Computed values

WTlOI₃Br (Cm, no. 8) by r²SCAN+rVV10 -> unit cell volume (Z = 2) 416.2 Å³
IrCo (R3̄m, no. 166) by DFT (PBE) -> unit cell volume (hexagonal axes) 77.69 Å³, number of formula units Z 3, volume per atom 12.95 Å³
BaMgHfTiO₆ (F4̄3m, no. 216) by PBEsol+U -> unit cell volume (40 atoms) 514.1 Å³
AlB₃N₄ (Pm, no. 6) by DFT (PBEsol) -> unit cell volume (8 atoms) 60.17 Å³
Na₂CdPb (F4̄3m, no. 216) by PET-OMat-S (machine-learned potential) -> unit cell volume 424.8 Å³, number of formula units Z 4, volume per atom 26.55 Å³
Sn5S4Te (R-3m) by r2SCAN meta-GGA -> unit cell volume (hexagonal axes) 778.0 Å³, number of formula units Z 3
Li6AsBi (P-6m2) by DFT-LDA -> unit cell volume (8 atoms) 140.4 Å³
Rb₄BiSbCl₁₂ (R3̄, no. 148) by r²SCAN+rVV10 -> unit cell volume (hexagonal axes, 54 atoms) 1598 Å³
C15 ZrZn2 (Fd-3m) by revPBE+D3 -> unit cell volume 380.4 Å³, number of formula units Z 8, volume per atom 15.85 Å³
TiMoN2 (P-6m2) by MACE-MPA-0 (machine-learned potential) -> unit cell volume 44.93 Å³, number of formula units Z 1
Sr2Al3Ga5S14 (P1) by r2SCAN meta-GGA -> unit cell volume (24 atoms) 588.1 Å³, volume per atom 24.50 Å³
RhAg₅ (P4/mmm, no. 123) by DFT (PBEsol) -> unit cell volume 96.37 Å³, number of formula units Z 1
MgHgZn2O4 (P3m1) by DFT (PBE) -> unit cell volume 109.0 Å³, number of formula units Z 1
Pd2CoAu (P4/mmm) by optB86b-vdW -> unit cell volume 58.29 Å³, number of atoms in the cell 4, volume per atom 14.57 Å³
CsCl-type YAu by DFT (PBEsol) -> unit cell volume (Z = 1) 44.64 Å³
PGO (Pb₅Ge₃O₁₁) (P3, no. 143) by vdW-DF2 -> unit cell volume (57 atoms) 1079 Å³, volume per atom 18.93 Å³